orthorhombic ScIrSi [Pnma, No. 62] by r²SCAN, for the best-conducting or the mean polarisation => lowest plasmon energy (best-conducting or mean polarization) 19.87 eV
rhombohedral ordered Ge0.5Si0.5C [R3m, No. 160], +2.4% biaxial strain in the (0001) plane, other dimensions held by PET-MAD-S 1.6 (machine-learned potential) => energy difference ΔE with respect to the unstrained lattice 17.84 meV/atom, average in-plane stress (σ_xx + σ_yy)/2 (tensile > 0) 9.836 GPa
hexagonal LiAu2Sn [P63/mmc, No. 194] by DFT-r2SCAN => net magnetic moment μ 0.00 μB/atom
rhombohedral ScAl3O6 [R3, No. 146], +3.6% uniaxial strain along [0001] by HSE03 => theoretical minimum vertical band gap 7.114 eV
Sn2Si4C3Ge3 [P3m1] by DFT-PBEsol => ΔE_f 0.41 eV atom⁻¹
orthorhombic Zn2NCl [Pna21, No. 33] by DFT-r2SCAN => D_calc 4.43 g/cc, formation energy with respect to competing phases -109 meV/atom, atomization energy per atom 2.90 eV atom⁻¹
tetragonal FeNb2O6 (iron(II) niobate) [P42/mnm, No. 136] by DFT-PBE => ΔE_f -2.27 eV atom⁻¹
In2GaN3 [P-3m1] by DFT-PBEsol => VRH shear modulus G 97.08 GPa, VRH Young's modulus 249.3 GPa, single-crystal elastic constant C11 327.7 GPa, single-crystal elastic constant C12 149.9 GPa, single-crystal elastic constant C13 97.06 GPa
rhombohedral Li5MgAlSn [R3m, No. 160] by DFT-r2SCAN => D_calc 2.36 g/cc, formation energy with respect to competing phases 44 meV/atom, atomization energy per atom 2.32 eV atom⁻¹, DOS at E_F 0.30 per eV per atom
Ca3Cu2N3 [I4/mmm] by anisotropic Eliashberg theory in PBEsol => T_c obtained by solving the anisotropic Eliashberg equations 0.0 K
La5Cu3O11 [P4/mmm] by DFT-PBE => net magnetic moment μ 0.00 μB/atom
monoclinic CaY2Te2Br4 [C2/m, No. 12] by r²SCAN+rVV10 => electron DOS mass 1.96 m_e, minimum directional electron effective mass 0.61 m_e, heaviest principal electron mass 1.23 m_e, vertical energy gap from the conduction band edge to the next band up 0.49 eV, hole density-of-states effective mass 1.88 m_e, effective hole mass m_h* along the direction of smallest mass 0.28 m_e
KPt2S3 [R-3m] by DFT-r2SCAN => static k value 10.6
CoH [P63/mmc] by DFT-PBE => D_calc 7.82 g/cc, formation energy with respect to competing phases 50 meV/atom, atomization energy per atom 3.60 eV atom⁻¹, DOS at E_F 0.82 per eV per atom
trigonal BaSb2O6 (barium antimonate) [P-31m, No. 162] by PET-MAD, quasi-harmonic to first order, on a structure that the potential relaxed and DFT didn't => average linear thermal expansion coefficient at 300 K (machine-learning potential) 5.1 ×10⁻⁶ K⁻¹, average linear CTE (300–1000 K, MLIP) 6.2 ×10⁻⁶ K⁻¹, Grüneisen parameter γ at 300 K (MLIP) 0.66, thermal pressure coefficient αK_T at 300 K (MLIP) 1.29 MPa/K, linear thermal expansion coefficient along the a axis at 300 K from a machine-learning potential 4.1 ×10⁻⁶ K⁻¹, MLIP-predicted axial thermal expansion coefficient α_b at 300 K 4.1 ×10⁻⁶ K⁻¹
monoclinic Tl2Cd3(CN2)4 [C2/m, No. 12] by DFT-r2SCAN => electronic part of the relative permittivity at the r²SCAN level 4.99
tetragonal CaFe2Si2 [I4/mmm, No. 139], (101) surface plane by RPBE => ΔE‡(N2* dissociation, RPBE) 1.87 eV, dissociative adsorption barrier of gas-phase N2 (RPBE) 1.33 eV, RPBE energy of N2 fragments coadsorbed on neighboring sites -0.72 eV, DFT-RPBE transition state energy for dissociative chemisorption of N2 1.33 eV, non-dissociative N2 adsorption energy with the RPBE functional -0.54 eV
L10 TiGa by DFT (LDA) (remark: doubtful: it includes the strain energy of another functional's geometry) => ΔE_f -0.55 eV atom⁻¹
VOBr2 [Ama2] by r²SCAN+U+rVV10 (remark: the magnetic order is undecided) => maximum on-site magnetic moment 0.77 μB, J_s 0.14 T, E(lowest non-FM order) − E(FM) 0.0 meV per magnetic atom
TbScBr2Cl4 [P42nm] by r²SCAN+rVV10 => volume per atom 28.1 Å3/atom
BaGe [Cmcm] by DFT-PBE => mean density of states in a window of roughly ±0.2 eV centred on E_F 0.346 states/eV per atom
CaNiO2 [Fd-3m] by r²SCAN+U => maximum on-site magnetic moment 1.70 μB, J_s 0.52 T, E(lowest non-FM order) − E(FM) 3 meV per magnetic atom
rhombohedral AgSbPoI2 [R3m, No. 160] by HSE06+D3 => ΔE_f -0.19 eV atom⁻¹
trigonal Lu2O2S (lutetium oxysulfide) [P-3m1, No. 164] by DFT-r2SCAN => net magnetic moment μ 0.00 μB/atom